Simulation summary

Q: What does MACE-MPA-0 (machine-learned potential) give for CaScCu2Sn2 in P-3m1, no. 164?
A: The volume of the unit cell is 130.4 Å³ and the number of atoms in the cell is 6.

Task: estimate the r²SCAN result for VFeSb in F-43m.
Answer: volume of the unit cell 200.9 Å³ and number of atoms in the cell 12

Q: What does rev-vdW-DF2 give for AgC4N3 in Ima2, no. 46?
A: The volume of the unit cell is 489.8 Å³ and the number of atoms in the cell is 32.

Task: estimate the AM05 result for AuZn3 in Pm-3m, no. 221.
Answer: volume of the unit cell (4 atoms) 58.04 Å³

Task: estimate the MACE-MPA-0 (machine-learned potential) result for InGa2Al2Sb5 in R3m, no. 160.
Answer: volume of the unit cell (hexagonal axes) 930.7 Å³ and number of formula units Z 3

Q: What does PBEsol give for Sc2Zr6AsP3 in Amm2, no. 38?
A: The volume of the unit cell is 438.6 Å³ and the number of formula units Z is 2.

Q: What does PBEsol give for PdTiGe2 in Pmm2?
A: The volume of the unit cell is 62.09 Å³ and the number of formula units Z is 1.

Q: What does r²SCAN give for HfGe2 in Cmcm, no. 63?
A: The volume of the unit cell is 212.6 Å³ and the number of formula units Z is 4.

Q: What does r²SCAN give for Sr2Sc7Hf2In3C3O2 in P4mm?
A: The volume of the unit cell (38 atoms) is 741.4 Å³.

Q: What does r²SCAN give for NbTe4 in P4/mcc, no. 124?
A: The volume of the unit cell (10 atoms) is 302.5 Å³.

Q: What does r²SCAN give for MgO in F-43m, no. 216?
A: The volume of the unit cell is 94.72 Å³, the number of atoms in the cell is 8 and the volume per atom is 11.84 Å³.

Task: estimate the r2SCAN+rVV10 result for Ba2BeBiN in Cmcm, no. 63.
Answer: volume of the unit cell 635.4 Å³ and number of formula units Z 4